Calculated properties

ZnSiAsP (I212121) by r2SCAN with spin–orbit coupling -> undoped Seebeck coefficient (900 K) -35 μV/K
ZrSn2Se4 (No. 55) by r2SCAN with spin–orbit coupling (remark: The undoped crystal's own electrons and holes change the coefficient by 10 μV/K or more up to 10¹⁸ per cm³ at 600 K and up to 10¹⁹ at 900 K, and the second set's often at heavier doping and lower temperature too. Those values hang on the gap, and on giving electrons and holes the same relaxation time. r2SCAN usually makes a gap too narrow. HSE06 gives these bands a gap of 0.99 eV) -> undoped Seebeck coefficient (600 K) -22 μV/K, undoped Seebeck coefficient (900 K) -34 μV/K
CaRhF5 (No. 15) by r2SCAN with spin–orbit coupling (remark: The undoped crystal's own electrons and holes change the coefficient by 10 μV/K or more up to 10¹⁹ per cm³ at 900 K, and the second set's often at heavier doping and lower temperature too. Those values, of which some even have their sign reversed, hang on the gap, and on giving electrons and holes the same relaxation time. r2SCAN usually makes a gap too narrow. HSE06 gives these bands a gap of 3.11 eV; The holes are so heavy that they may hop rather than move in bands, which the calculation assumes) -> undoped Seebeck coefficient (600 K) -855 μV/K, undoped Seebeck coefficient (900 K) -650 μV/K
BaZn2P2 (No. 139) by HSE06 with spin–orbit coupling -> undoped Seebeck coefficient (a, 300 K) -656 μV/K, undoped Seebeck coefficient (a, 600 K) -369 μV/K, undoped Seebeck coefficient (a, 900 K) -245 μV/K, undoped Seebeck coefficient (c, 300 K) 816 μV/K, undoped Seebeck coefficient (c, 600 K) 441 μV/K, undoped Seebeck coefficient (c, 900 K) 302 μV/K